When a neutral O vacancy defect in monazite LaCrO₄ (4e site (0.34, 0.61, 0.01), under O-rich conditions) is calculated with r²SCAN+U, the net magnetic moment change Δμ is 2 Bohr magnetons.
When orthorhombic La₃NbO₇ in Cmcm, no. 63 is calculated with DFT-r2SCAN (remark: has imaginary modes), the optical permittivity ε_opt is 4.68, the index of refraction is 2.16, the birefringence δ is 0.025, the below-gap reflectance is 0.135, the αel is 21.7 Å³ per formula unit and the highest LO frequency of the IR-active modes is 669 1/cm.
We ran DFT-r2SCAN on orthorhombic Nb₃B₄ in Immm, no. 71 (remark: metallic, and in good metals electrons carry most of the heat) and found that its electronic thermal conductivity from the Wiedemann–Franz law at 300 K is 74 W/(m K), its ratio of bulk to shear moduli (K/G) is 1.33, its longitudinal acoustic velocity is 8.83 km/s, its S-wave velocity VS is 5.41 km/s, its average sound velocity is 5.97 km/s, its θD is 813 K and its lower limit of lattice thermal conductivity is 2.3 W/(m K).
When hexagonal CeHCl₂ in P6₃/mmc, no. 194 is calculated with rVV10, the lowest optical phonon frequency at Γ (imaginary shown as negative) is 27.16 1/cm.
When a neutral O vacancy defect in monoclinic Sr₂Sc₂O₅ in C2/m, no. 12 (O-rich chemical potentials, position 4i, (x, y, z) = (0.15, 0, 0.55)) is calculated with DFT-r2SCAN (remark: Another defect let the crystal relax to a form that is 4 meV per atom lower, so the crystal is unstable at 0 K, and these numbers are for the undistorted form), the formation energy is 6.59 eV.
We ran DFT-r2SCAN on cubic ZrOSe in P2₁3, no. 198 and found that its r2SCAN band gap before spin-orbit correction is 2.36 eV.
When cubic LiCa₂CuH₆ in Fm3̄m, no. 225 is calculated with DFT-r2SCAN, the energy separation ΔE to the next valence band is 2.57 eV.
When KPdPu2Se4 in Cmcm is calculated with r²SCAN+rVV10, the Pd-projected spin moment magnitude from a calculation with spin-orbit coupling is 0.25 Bohr magnetons, the Pu-projected spin moment magnitude from a calculation with spin-orbit coupling is 4.49 Bohr magnetons and the net spin moment with SOC is 8.90 μB per formula unit.
We ran r²SCAN+rVV10 on a neutral C vacancy in C4H20MnN4Te2 in C2/c (site 8f at 0.18 0.21 0.15, C-rich) and found that its formation energy of the unrelaxed defect is 8.20 eV and its net magnetic moment change Δμ is 0.0 Bohr magnetons.
We ran DFT-r2SCAN on tetragonal PdCrGeO₆ in P4₂nm, no. 102 and found that its bandgap pressure coefficient αP is 3.9 meV/GPa, its calculated ∂Eg/∂(ln V) is -0.96 eV, its calculated aV (lowest direct gap) is -0.89 eV, its volume scaling exponent of the magnetic moment is 0.43 and its bulk modulus is 248 GPa.
We ran DFT-r2SCAN on MnP-type PtGe and found that its mean Pt Bader volume is 19.1 Å^3 and its mean Ge Bader volume is 13.7 Å^3.
When C on Si's site next to a vacancy of Si in beta-Si3N4 in P63/m is calculated with DFT-r2SCAN (remark: the host may rearrange around C_Si–v_Si(-1); C_Si–v_Si can rearrange into a lower defect; v_Si can rearrange into a lower defect), the pair binding energy (C_Si× + Vac_Si′ → (C_Si-Vac_Si)′, positive = bound) is 2.00 eV.